Computed values

Within MACE-MPA-0 (machine-learned potential), the (100) face of O8 Sc2 V3 [C2/m] (9.9 Å thick film) is found to have a surface energy of 1.18 J m⁻². Electrons in arsenopyrite-type RhP2 [P21/c] was studied in r2SCAN + SOC (remark: The undoped crystal's own electrons and holes change the coefficient by 10 μV/K or more up to 10¹⁹ per cm³ at 600 K and up to 10²⁰ at 900 K, and the second set's often at heavier doping and lower temperature too. Those values, of which some even have their sign reversed, hang on the gap, and on giving electrons and holes the same relaxation time. r2SCAN usually makes a gap too narrow. HSE06 gives these bands a gap of 0.81 eV), where its maximum PF/τ at 300 K with a Seebeck coefficient of at least 100 μV/K in magnitude equals 8.0 ×10¹⁰ W/(m K² s). largely disordered Y3Zn on amorphous Al2O3 with 2 O/nm² between them was studied in r²SCAN (remark: a learned potential made the glass), where its Φm of the separated electrode equals 3.085 eV and its unrelaxed interfacial separation energy per unit area equals 4.108 J m⁻². Within r2SCAN+rVV10, Pnma PtSi(011) on Pna21 CdP2(100) is found to have a shortest distance across the interface of 2.28 angstrom and a potential step due to the interface dipole of 1.10 eV. Within GLLB-SC, Pb5CdSe3Te3 [P3m1] (-4.5% biaxial strain in the (11-20) plane) is found to have a directionally averaged hole effective mass (harmonic mean) of 0.256 m₀. Au5 Ge1 [C2] was studied in r²SCAN, where its density ρ equals 16.6 g cm⁻³. Within N12, I substituting for Se (site 2 of 4) in InGa3Se4 [Pmm2] (1 in 16) (remark: doubtful: it includes the strain energy of another functional's geometry) is found to have a substitution energy of 1.54 eV. The 119Sn Mössbauer spectrum of Sr3Cu4Sn4 [I-43m] was studied in r²SCAN, where its chemical isomer shift of tin relative to SnO2 or CaSnO3 equals 1.98 mm/s, its quadrupole splitting (QS) at the Sn site equals 0.26 mm/s, its Vzz at the Sn nucleus equals -3.13 ×10²¹ V/m² and its ηQ(Sn) equals 0.00. Cs2OsF6 [I4/mmm] was studied in r2SCAN shifted to the HSE06 gap, where its static refractive index n(0) equals 1.53, its high-frequency dielectric constant equals 2.34, its refractive index at 589 nm equals 1.54, its long-wavelength refractive-index anisotropy equals 0.011, its birefringence at 589 nm equals 0.012 and its energy at which direct absorption first reaches 1 per micrometre equals 3.79 eV. The Hf-Sn pair (Hf_In–Sn_In) in bixbyite In2O3 [Ia-3] was studied in HSE06 (remark: shallow levels aren't counted), where its charge state stable across the entire band gap equals 2 e. The S-vacancy pair (S_O–V_O) in beta-Ga2O3 was studied in r²SCAN (remark: S_O–v_O(+6) may not be converged; the host may rearrange around S_O–v_O(+6); S_O(+4) may not be converged; the host may rearrange around S_O(+4)), where its pairing energy for S_O^{4+} + V_O^{2+} → (S_O-V_O)^{6+} (> 0 is attractive) equals -1.84 eV. Within HSE06, K2NpO4 [I4/mmm] is found to have a theoretical Eg (direct) of 3.60 eV and a theoretical band-gap energy (incl. SOC) of 3.07 eV. Within HSE06, ordered PbZr0.6Ti0.4O3 [Cm] is found to have a theoretical Eg (direct) of 3.86 eV, a theoretical band-gap energy (incl. SOC) of 3.62 eV and a theoretical lowest direct bandgap including spin-orbit interaction of 3.62 eV. Within r²SCAN, a Li/GaAs(100) Schottky contact is found to have a specific interfacial energy of -2.30 J m⁻². Ba1 Ir1 Si1 Sr1 [R3m] was studied in r2SCAN+rVV10, where its reflectivity for light of wavelength 450 nm equals 42 %, its reflectivity for light of wavelength 550 nm equals 48 %, its reflectivity for light of wavelength 633 nm equals 45 % and its reflectivity for light of wavelength 650 nm equals 43 %. Co3 La2 Ni1 Si4 [P-4m2] was studied in r²SCAN, where its density of states at the Fermi level equals 0.57 per eV per atom.